{"compound": "kappa-phase Re4Zr9B", "method": "r²SCAN", "R at λ = 450 nm [%]": 55, "R at λ = 550 nm [%]": 56, "R at λ = 633 nm [%]": 55, "R at λ = 650 nm [%]": 55}
{"compound": "C9H11NOS", "space_group": "P-1", "method": "r²SCAN+rVV10", "2p orbital population per N atom (occupied states)": 3.6, "centre of gravity of the occupied N 2p states with respect to the top of the valence band [eV]": -6.15, "3p orbital population per S atom (occupied states)": 4.4, "centre of gravity of the occupied S 3p states with respect to the top of the valence band [eV]": -1.35}
{"compound": "double perovskite OsFeCa2O6", "method": "r²SCAN+U", "formation energy per atom [eV atom⁻¹]": -2.3}
{"compound": "GdTa7O19", "space_group": "P-6c2", "method": "r²SCAN", "average vibrational frequency of the gadolinium atoms [1/cm]": 113, "average vibrational frequency of the tantalum atoms [1/cm]": 181, "average vibrational frequency of the oxygen atoms [1/cm]": 462}
{"compound": "AlGa2V", "space_group": "I-4m2", "method": "r²SCAN", "R at λ = 450 nm [%]": 53, "R at λ = 550 nm [%]": 55, "R at λ = 633 nm [%]": 52, "R at λ = 650 nm [%]": 52}
{"compound": "GeAt2", "space_group": "P-3m1", "method": "HSE06", "calculated monolayer bandgap Eg [eV]": 2.12}
{"compound": "La2PdSn8", "space_group": "P4/mmm", "method": "r²SCAN", "PDOS(EF) of lanthanum 5d orbitals per eV per atom of La": 0.47, "PDOS(EF) of lanthanum 4f orbitals per eV per atom of La": 0.22, "PDOS(EF) of palladium 4d orbitals per eV per atom of Pd": 0.32, "PDOS(EF) of tin 5s orbitals per eV per atom of Sn": 0.11, "PDOS(EF) of tin 5p orbitals per eV per atom of Sn": 0.43}
{"compound": "SmOBr", "space_group": "P4/nmm", "method": "r²SCAN+rVV10", "K0 [GPa]": 40}
{"compound": "SrLaMgTaO6", "space_group": "Pc", "system": "Li on Sr's site", "method": "r²SCAN with HSE06 band edges", "full width at half maximum of the emission band at 300 K for electron capture at charge 0 [eV]": 0.68}
{"compound": "Mn", "space_group": "R-3m", "system": "-2% (0001) biaxial strain", "method": "HSE06", "lowest Γ-point phonon frequency excluding acoustic modes (imaginary reported as negative) [1/cm]": 74.19}
{"compound": "PtIr2CoLa6", "space_group": "R3", "method": "r²SCAN", "shear modulus G [GPa]": 17.0, "elastic modulus [GPa]": 45.6, "Poisson coefficient": 0.34, "ρ_calc [g/cc]": 8.25, "bulk modulus [GPa]": 48.6, "universal elastic anisotropy index": 0.17}
{"compound": "NaY(PO4)F", "space_group": "C2/m", "system": "Na vacancy", "method": "r²SCAN with HSE06 band edges", "remark": "further charges may be stable", "N_unpaired (q = 0)": 1, "N_unpaired (q = -1)": 0.00}
{"compound": "PuMnAgO6", "space_group": "P-31c", "method": "r²SCAN", "electron effective mass [m0]": 10.00}
{"compound": "La3AuGe2", "space_group": "Pnma", "method": "r²SCAN", "Au magnetic moment [Bohr magnetons]": 0.04}
{"compound": "K2Pd2CoS4", "space_group": "Fmmm", "system": "no spin", "method": "r²SCAN", "mean density of states in a window of roughly ±0.4 eV centred on EF [states/eV per atom]": 0.534}
{"compound": "Zr3GeN", "space_group": "Cmcm", "method": "r²SCAN", "phonon energy ħω below which 50% of the resistivity ρ(77 K) arises [meV]": 19}